With r2SCAN, we obtain for Pd5Zn2P [Pbam] a unit-cell volume (Z = 2) of 228.2 Å³.

With PET-MAD-S 1.6 (machine-learned potential), we obtain for Pd8Zn [I4/mmm] a unit-cell volume (18 atoms) of 264.1 Å³.

Calculations on HfVSe4 [P4/mmm] with PBE+rVV10L yield a unit-cell volume of 129.9 Å³ and a number of formula units Z of 1.

Calculations on Heusler-type Mn3Si with RPBE yield a unit-cell volume (16 atoms) of 184.3 Å³ and a volume per atom of 11.52 Å³.

With r2SCAN, we obtain for MnFeGe2 [P21] a unit-cell volume of 108.8 Å³ and a number of formula units Z of 2.

With r2SCAN, we obtain for Sc2RhPt [P4/mmm] a unit-cell volume of 68.60 Å³ and a number of formula units Z of 1.

Calculations on LaIn2Ge2 [P-3m1] with PBEsol yield a unit-cell volume of 126.5 Å³ and a number of formula units Z of 1.

With r2SCAN, we obtain for Pt3CuAl8 [Pm-3m] a unit-cell volume of 201.8 Å³ and a number of atoms in the cell of 12.

With PBEsol, we obtain for Ag2AuCu2 [Cm] a unit-cell volume of 146.9 Å³ and a number of formula units Z of 2.

Calculations on Co2As [I4/mmm] with LDA yield a unit-cell volume of 73.35 Å³, a number of formula units Z of 2 and a volume per atom of 12.23 Å³.

Calculations on Al2TiS4 [P-3m1] with r²SCAN+rVV10 yield a unit-cell volume (Z = 1) of 141.0 Å³.

Calculations on tetragonal PbWO4 with PET-OMat-S (machine-learned potential) yield a unit-cell volume (Z = 4) of 378.2 Å³ and a volume per atom of 15.76 Å³.

With PBEsol, we obtain for HfPt7 [I4/mmm] a unit-cell volume (Z = 2) of 246.6 Å³ and a volume per atom of 15.41 Å³.

Calculations on ZnIn2S4 [P3m1] with r²SCAN+rVV10 yield a unit-cell volume (Z = 1) of 157.4 Å³.

With MACE-MPA-0 (machine-learned potential), we obtain for MoWPt4Ni3 [Cm] a unit-cell volume of 252.9 Å³ and a number of formula units Z of 2.

With PBEsol, we obtain for CdHgS2 [Pna2_1] a unit-cell volume of 400.4 Å³ and a number of formula units Z of 4.